Simulation summary

monoclinic V2MnPd8 in No. 12 by r2SCAN → vanadium 3d density of states at the Fermi energy per eV per vanadium atom 1.39, manganese 3d density of states at the Fermi energy per eV per manganese atom 0.17, palladium 4d density of states at the Fermi energy per eV per palladium atom 0.32
Ca3Rh8B6 in Fmmm by r2SCAN → calcium 3d density of states at the Fermi energy per eV per calcium atom 0.12, rhodium 4d density of states at the Fermi energy per eV per rhodium atom 0.28, boron 2p density of states at the Fermi energy per eV per boron atom 0.23
La5Rh2Bi in I4/mcm by r2SCAN → lanthanum 5d density of states at the Fermi energy per eV per lanthanum atom 0.81, lanthanum 4f density of states at the Fermi energy per eV per lanthanum atom 0.079, rhodium 4d density of states at the Fermi energy per eV per rhodium atom 0.22, bismuth 6s density of states at the Fermi energy per eV per bismuth atom 0.028, bismuth 6p density of states at the Fermi energy per eV per bismuth atom 0.14
monoclinic Ni8RhIr2 in No. 12 by r2SCAN → nickel 3d density of states at the Fermi energy per eV per nickel atom 1.04, rhodium 4d density of states at the Fermi energy per eV per rhodium atom 0.83, iridium 5d density of states at the Fermi energy per eV per iridium atom 0.76
hexagonal Zr4BiSbAs2 in No. 187 by r2SCAN → arsenic 4p density of states at the Fermi energy per eV per arsenic atom 0.022
hexagonal ScNbSnC in No. 187 by r2SCAN → scandium 3d density of states at the Fermi energy per eV per scandium atom 0.49, niobium 4d density of states at the Fermi energy per eV per niobium atom 0.86, tin 5s density of states at the Fermi energy per eV per tin atom 0.060, tin 5p density of states at the Fermi energy per eV per tin atom 0.25, carbon 2p density of states at the Fermi energy per eV per carbon atom 0.11
tetragonal BaPd2Sb2 in No. 139 by r²SCAN+rVV10 → barium 5d density of states at the Fermi energy per eV per barium atom 0.33, palladium 4d density of states at the Fermi energy per eV per palladium atom 0.24, antimony 5s density of states at the Fermi energy per eV per antimony atom 0.047, antimony 5p density of states at the Fermi energy per eV per antimony atom 0.47
tetragonal Sr2PdZn3Sn4 in No. 115 by r2SCAN → strontium 4d density of states at the Fermi energy per eV per strontium atom 0.35, palladium 4d density of states at the Fermi energy per eV per palladium atom 0.31, zinc 3d density of states at the Fermi energy per eV per zinc atom 0.011, tin 5s density of states at the Fermi energy per eV per tin atom 0.052, tin 5p density of states at the Fermi energy per eV per tin atom 0.46
rhombohedral CoAuGe2 in No. 166 by r2SCAN → cobalt 3d density of states at the Fermi energy per eV per cobalt atom 0.82, gold 5d density of states at the Fermi energy per eV per gold atom 0.13, germanium 4s density of states at the Fermi energy per eV per germanium atom 0.026, germanium 4p density of states at the Fermi energy per eV per germanium atom 0.20
Ta4MnPt5 in P4/mmm by r2SCAN → tantalum 5d density of states at the Fermi energy per eV per tantalum atom 0.51, manganese 3d density of states at the Fermi energy per eV per manganese atom 0.13, platinum 5d density of states at the Fermi energy per eV per platinum atom 0.20
hexagonal Fe3RhIr3 in No. 176 by r2SCAN → iron 3d density of states at the Fermi energy per eV per iron atom 0.62, rhodium 4d density of states at the Fermi energy per eV per rhodium atom 0.73, iridium 5d density of states at the Fermi energy per eV per iridium atom 0.64
IrCuGa in P-6m2 by r2SCAN → iridium 5d density of states at the Fermi energy per eV per iridium atom 0.54, copper 3d density of states at the Fermi energy per eV per copper atom 0.096, gallium 4s density of states at the Fermi energy per eV per gallium atom 0.028, gallium 4p density of states at the Fermi energy per eV per gallium atom 0.17
tetragonal Zr6TiIn in No. 123 by r2SCAN → zirconium 4d density of states at the Fermi energy per eV per zirconium atom 1.08, titanium 3d density of states at the Fermi energy per eV per titanium atom 1.24, indium 5s density of states at the Fermi energy per eV per indium atom 0.030, indium 5p density of states at the Fermi energy per eV per indium atom 0.41
orthorhombic La3Al2 in No. 71 by r2SCAN → lanthanum 5d density of states at the Fermi energy per eV per lanthanum atom 0.74, lanthanum 4f density of states at the Fermi energy per eV per lanthanum atom 0.074, aluminum 3p density of states at the Fermi energy per eV per aluminum atom 0.23
rhombohedral YGa3 in No. 166 by r2SCAN → yttrium 4d density of states at the Fermi energy per eV per yttrium atom 0.40, gallium 4s density of states at the Fermi energy per eV per gallium atom 0.044, gallium 4p density of states at the Fermi energy per eV per gallium atom 0.21
orthorhombic ScZr2Cu3 in No. 65 by r2SCAN → scandium 3d density of states at the Fermi energy per eV per scandium atom 0.90, zirconium 4d density of states at the Fermi energy per eV per zirconium atom 1.04, copper 3d density of states at the Fermi energy per eV per copper atom 0.13